Calculated properties

## Y2ScAu3 (space group P4/mmm)
DFT (r2SCAN) results
E_above_hull: 38 meV atom⁻¹
energy of cohesion: 4.64 eV/atom
Fermi-level density of states: 0.56 per eV per atom
γ_band: 7.98 mJ/(mol K²)
D_calc: 10.34 g cm⁻³
DFT+SOC formation energy: -0.916 eV/atom

## BaRh2BiSb (space group P2_1/m)
DFT (r2SCAN) results
E_above_hull: 26 meV atom⁻¹
energy of cohesion: 4.21 eV/atom
Fermi-level density of states: 0.59 per eV per atom
γ_band: 7.00 mJ/(mol K²)
D_calc: 9.28 g cm⁻³
DFT+SOC formation energy: -0.636 eV/atom

## TiRuAl2 (space group P-6m2)
PET-OMAD-S (machine-learned potential) results
standard entropy at 298.15 K: 107.00 J/(mol K)

## Nb2Sn3S2Se8 (space group P3m1)
PBEsol+DMFT results
electronic specific-heat coefficient γ: 18.29 mJ/(mol K²)

## ZrPd7Sn2 (space group I4/mmm)
DFT (r2SCAN) results
E_above_hull: 67 meV atom⁻¹
energy of cohesion: 4.68 eV/atom
Fermi-level density of states: 0.30 per eV per atom
γ_band: 7.0 mJ/(mol K²)
D_calc: 9.95 g cm⁻³
DFT+SOC formation energy: -0.583 eV/atom

## BaRh2GaP (space group Fmm2)
PBEsol+DMFT results
electronic specific-heat coefficient γ: 2.955 mJ/(mol K²)

## V2Re7 (space group P-3m1)
PBEsol+DMFT results
electronic specific-heat coefficient γ: 16.308 mJ/(mol K²)

## NiGe2 (space group Pnnm), lattice parameters set to PtGe2 values
PBEsol+DMFT results
electronic specific-heat coefficient γ: 3.954 mJ/(mol K²)

## Ti2PtPdGa2 (space group P-6m2), at 12 gigapascals
PBEsol+DMFT results
electronic specific-heat coefficient γ: 9.738 mJ/(mol K²)

## V2Ir3In (space group P4/mmm)
PBEsol+DMFT results
electronic specific-heat coefficient γ: 17.430 mJ/(mol K²)

## Co2VSi2 (space group I4/mmm)
PBEsol+DMFT results
electronic specific-heat coefficient γ: 13.015 mJ/(mol K²)

## YRhZn (space group P-62m)
DFT (r2SCAN) results
E_above_hull: 16 meV atom⁻¹
energy of cohesion: 4.41 eV/atom
Fermi-level density of states: 0.46 per eV per atom
γ_band: 3.24 mJ/(mol K²)
D_calc: 7.60 g cm⁻³

## Sc4Te5S (space group C2/m)
r2SCAN+rVV10 results
heat capacity at constant volume (50 K): 93 J/(mol K)
heat capacity at constant volume (100 K): 175 J/(mol K)
heat capacity at constant volume (200 K): 225 J/(mol K)
heat capacity at constant volume (298 K): 238 J/(mol K)
heat capacity at constant volume (600 K): 247 J/(mol K)
heat capacity at constant volume (1000 K): 248 J/(mol K)

## CaW2O6 (space group C2/m)
r2SCAN+U results
heat capacity at constant volume (50 K): 28.8 J/(mol K)
heat capacity at constant volume (100 K): 72.0 J/(mol K)
heat capacity at constant volume (200 K): 133.2 J/(mol K)
heat capacity at constant volume (298 K): 168.3 J/(mol K)
heat capacity at constant volume (600 K): 207.0 J/(mol K)
heat capacity at constant volume (1000 K): 217.8 J/(mol K)

## NiRhAsO6 (space group P-31c)
r2SCAN+U results
vibrational entropy S_vib at T = 50 K: 5.4 J/(mol K)
vibrational entropy S_vib at T = 100 K: 27.0 J/(mol K)
vibrational entropy S_vib at T = 200 K: 86.4 J/(mol K)
vibrational entropy S_vib at T = 298 K: 142.2 J/(mol K)
vibrational entropy S_vib at T = 600 K: 272.7 J/(mol K)
vibrational entropy S_vib at T = 1000 K: 380.7 J/(mol K)

## CuC2NH2Br (space group P-1)
r2SCAN+rVV10 results
heat capacity at constant volume (50 K): 34.3 J/(mol K)
heat capacity at constant volume (100 K): 57.4 J/(mol K)
heat capacity at constant volume (200 K): 77.0 J/(mol K)
heat capacity at constant volume (298 K): 91.0 J/(mol K)
heat capacity at constant volume (600 K): 125.3 J/(mol K)
heat capacity at constant volume (1000 K): 146.3 J/(mol K)

## CsCrP2O7 (space group P2_1/c)
r2SCAN+U results
heat capacity at constant volume (50 K): 35 J/(mol K)
heat capacity at constant volume (100 K): 77 J/(mol K)
heat capacity at constant volume (200 K): 141 J/(mol K)
heat capacity at constant volume (298 K): 180 J/(mol K)
heat capacity at constant volume (600 K): 236 J/(mol K)
heat capacity at constant volume (1000 K): 258 J/(mol K)

## Zn2InGa2 (space group I4/mmm)
DFT (r2SCAN) results
E_above_hull: 55 meV atom⁻¹
energy of cohesion: 2.15 eV/atom
Fermi-level density of states: 0.28 per eV per atom
γ_band: 3.30 mJ/(mol K²)
D_calc: 6.92 g cm⁻³

## Y2MgRu2 (space group Immm)
DFT (r2SCAN) results
E_above_hull: 20 meV atom⁻¹
energy of cohesion: 4.77 eV/atom
Fermi-level density of states: 0.69 per eV per atom
γ_band: 8.10 mJ/(mol K²)
D_calc: 6.36 g cm⁻³

## Sc5In2Te2 (space group Cmce)
DFT (r2SCAN) results
E_above_hull: 8 meV atom⁻¹
energy of cohesion: 4.15 eV/atom
Fermi-level density of states: 0.43 per eV per atom
γ_band: 9.18 mJ/(mol K²)
D_calc: 5.44 g cm⁻³
DFT+SOC formation energy: -0.870 eV/atom

## PtAg (space group P-6m2)
DFT (PBEsol) results
standard entropy at 298.15 K: 79.94 J/(mol K)

## Sc6FeRh5 (space group Immm)
DFT (r2SCAN) results
E_above_hull: 47 meV atom⁻¹
energy of cohesion: 5.54 eV/atom
Fermi-level density of states: 0.26 per eV per atom
γ_band: 7.3 mJ/(mol K²)
D_calc: 7.13 g cm⁻³

## Ti6MnAs2 (space group P-62m)
DFT (r2SCAN) results
E_above_hull: 38 meV atom⁻¹
energy of cohesion: 4.75 eV/atom
Fermi-level density of states: 0.65 per eV per atom
γ_band: 13.86 mJ/(mol K²)
D_calc: 5.74 g cm⁻³

## LaSbSiO6 (space group P312)
r2SCAN, quasi-harmonic to first order, at constant pressure, with the electrons' part, if any results
Cp(300 K) from r2SCAN: 159.3 J/(mol K)

## Be5Ti (space group P6/mmm)
DFT (r2SCAN) results
standard entropy at 298.15 K: 68.82 J/(mol K)

## Sr2Ni(SeO3)2Cl2 (space group P2_1/c)
r2SCAN+U results
vibrational entropy S_vib at T = 50 K: 34 J/(mol K)
vibrational entropy S_vib at T = 100 K: 109 J/(mol K)
vibrational entropy S_vib at T = 200 K: 242 J/(mol K)
vibrational entropy S_vib at T = 298 K: 342 J/(mol K)
vibrational entropy S_vib at T = 600 K: 542 J/(mol K)
vibrational entropy S_vib at T = 1000 K: 702 J/(mol K)

## Ba6PS4 (space group Cmcm)
r2SCAN+rVV10 results
E_above_hull: 46 meV atom⁻¹
energy of cohesion: 4.69 eV/atom
Fermi-level density of states: 0.20 per eV per atom
γ_band: 5.3 mJ/(mol K²)
D_calc: 4.31 g cm⁻³

## Rb2AgBrF8 (space group Immm)
DFT (r2SCAN) results
heat capacity at constant volume (50 K): 98 J/(mol K)
heat capacity at constant volume (100 K): 169 J/(mol K)
heat capacity at constant volume (200 K): 235 J/(mol K)
heat capacity at constant volume (298 K): 264 J/(mol K)
heat capacity at constant volume (600 K): 289 J/(mol K)
heat capacity at constant volume (1000 K): 295 J/(mol K)

## W3VSe4Te4 (space group Pmm2)
PBEsol+DMFT results
electronic specific-heat coefficient γ: 8.65 mJ/(mol K²)

## MgPdTi6S12 (space group C2/m)
DFT (r2SCAN) results
E_above_hull: 5 meV atom⁻¹
energy of cohesion: 4.96 eV/atom
Fermi-level density of states: 0.47 per eV per atom
γ_band: 22.2 mJ/(mol K²)
D_calc: 3.60 g cm⁻³

## Sr3Ga3N5 (space group P-1)
r2SCAN, quasi-harmonic to first order, at constant pressure, with the electrons' part, if any results
Cp(300 K) from r2SCAN: 226 J/(mol K)

## LaZnAsO (space group R-3m)
DFT (r2SCAN) results
heat capacity at constant volume (50 K): 26.8 J/(mol K)
heat capacity at constant volume (100 K): 58.4 J/(mol K)
heat capacity at constant volume (200 K): 83.6 J/(mol K)
heat capacity at constant volume (298 K): 91.6 J/(mol K)
heat capacity at constant volume (600 K): 97.6 J/(mol K)
heat capacity at constant volume (1000 K): 98.8 J/(mol K)